r2SCAN+rVV10 run on C8H5F3O2 in P21/c finished: energy above the hull (EAH) = 226 meV per atom, energy of cohesion = 5.18 eV atom⁻¹, crystallographic density Dx = 1.80 g/cm3
r²SCAN run on β-AgVO3 in C2/m finished: energy above the hull (EAH) = 19 meV per atom, energy of cohesion = 5.05 eV atom⁻¹, crystallographic density Dx = 5.28 g/cm3 [expt.: AgVO3 (orthorhombic): density = 5200 kg/m³, or 5.2 g/cm³]
r²SCAN run on cesium sodium copper phosphide (CsNa2Cu3P2) in R-3m finished: energy above the hull (EAH) = 0.0 meV per atom, energy of cohesion = 3.06 eV atom⁻¹, crystallographic density Dx = 3.94 g/cm3
r2SCAN+rVV10 run on C12H8Br2N4Ni in Pnnm finished: energy above the hull (EAH) = 283 meV per atom, energy of cohesion = 5.11 eV atom⁻¹, crystallographic density Dx = 2.03 g/cm3
r2SCAN+U+rVV10 run on K2MoBr4F2 in Fmmm finished: energy above the hull (EAH) = 27 meV per atom, crystallographic density Dx = 3.72 g/cm3
r2SCAN+rVV10 run on intermetallic Ra2ZnBi2 in Ibam finished: energy above the hull (EAH) = 0.0 meV per atom, energy of cohesion = 2.86 eV atom⁻¹, crystallographic density Dx = 7.80 g/cm3, energy of formation including the spin-orbit interaction = -0.827 eV atom⁻¹
r²SCAN run on SrCdAsF in P4/nmm finished: energy above the hull (EAH) = 25 meV per atom, energy of cohesion = 3.71 eV atom⁻¹, crystallographic density Dx = 5.76 g/cm3
r²SCAN run on Tm2Te4SO14 in P-1 (remark: 4f levels left out) finished: energy above the hull (EAH) = 0.0 meV per atom, crystallographic density Dx = 6.20 g/cm3, energy of formation including the spin-orbit interaction = -1.924 eV atom⁻¹
r2SCAN+rVV10 run on Fr4TlCl5 in I4 finished: energy above the hull (EAH) = 53 meV per atom, crystallographic density Dx = 5.10 g/cm3, energy of formation including the spin-orbit interaction = -1.987 eV atom⁻¹
r2SCAN+U run on HoCrO4 in I41/a (remark: 4f levels left out) finished: energy above the hull (EAH) = 10 meV per atom, crystallographic density Dx = 6.74 g/cm3, non-4f contribution to the total magnetic moment = 0.00 μB per formula unit
r2SCAN+rVV10 run on ordered SrTe0.5Se0.5 in R3m finished: energy above the hull (EAH) = 97 meV per atom, energy of cohesion = 4.39 eV atom⁻¹, crystallographic density Dx = 4.68 g/cm3, energy of formation including the spin-orbit interaction = -2.112 eV atom⁻¹
r2SCAN+rVV10 run on Rb6H5I in C2/m finished: energy above the hull (EAH) = 44 meV per atom, energy of cohesion = 1.98 eV atom⁻¹, crystallographic density Dx = 2.89 g/cm3, energy of formation including the spin-orbit interaction = -0.471 eV atom⁻¹
r²SCAN run on Cs2RbIn9 in I-4m2 finished: energy above the hull (EAH) = 2 meV per atom, energy of cohesion = 2.25 eV atom⁻¹, crystallographic density Dx = 5.40 g/cm3
r2SCAN+rVV10 run on K3Sm2AcSe6 in C2/m (remark: 4f levels left out) finished: energy above the hull (EAH) = 9 meV per atom, crystallographic density Dx = 4.98 g/cm3, energy of formation including the spin-orbit interaction = -2.047 eV atom⁻¹
r²SCAN run on sodium chromium hydride (Na3CrH7) in Cm finished: energy above the hull (EAH) = 34 meV per atom, energy of cohesion = 2.30 eV atom⁻¹, crystallographic density Dx = 1.90 g/cm3
r2SCAN+rVV10 run on C9H13NO6 in P21 finished: energy above the hull (EAH) = 215 meV per atom, energy of cohesion = 4.67 eV atom⁻¹, crystallographic density Dx = 1.54 g/cm3
r2SCAN+rVV10 run on K2TlTaTe4 in I-4 finished: energy above the hull (EAH) = 109 meV per atom, energy of cohesion = 3.46 eV atom⁻¹, crystallographic density Dx = 4.87 g/cm3, energy of formation including the spin-orbit interaction = -0.628 eV atom⁻¹
r²SCAN run on HfOS in P213 finished: energy above the hull (EAH) = 0.0 meV per atom, energy of cohesion = 6.86 eV atom⁻¹, crystallographic density Dx = 8.21 g/cm3, energy of formation including the spin-orbit interaction = -2.802 eV atom⁻¹
r2SCAN+rVV10 run on KIn2PaCl8 in P2/m finished: energy above the hull (EAH) = 82 meV per atom, energy of cohesion = 3.74 eV atom⁻¹, crystallographic density Dx = 3.30 g/cm3, energy of formation including the spin-orbit interaction = -1.781 eV atom⁻¹
r2SCAN+rVV10 run on Ag2Pb3Se4 in C2/m finished: energy above the hull (EAH) = 33 meV per atom, energy of cohesion = 3.39 eV atom⁻¹, crystallographic density Dx = 8.35 g/cm3, energy of formation including the spin-orbit interaction = -0.384 eV atom⁻¹
r2SCAN+U run on Cu8Fe2O5(PO4)4 in C2/m finished: energy above the hull (EAH) = 16 meV per atom, crystallographic density Dx = 4.31 g/cm3
r2SCAN+rVV10 run on C2H3N3O5SZn2 in Pnma finished: energy above the hull (EAH) = 164 meV per atom, energy of cohesion = 4.45 eV atom⁻¹, crystallographic density Dx = 3.07 g/cm3
r²SCAN run on silver scandium tin sulfide (AgScSnS3) in Pnma finished: energy above the hull (EAH) = 70 meV per atom, energy of cohesion = 4.22 eV atom⁻¹, crystallographic density Dx = 4.56 g/cm3, energy of formation including the spin-orbit interaction = -1.050 eV atom⁻¹
r2SCAN+rVV10 run on Ba2HfTe2S2 in I4/mmm finished: energy above the hull (EAH) = 0.0 meV per atom, energy of cohesion = 5.22 eV atom⁻¹, crystallographic density Dx = 5.91 g/cm3, energy of formation including the spin-orbit interaction = -2.033 eV atom⁻¹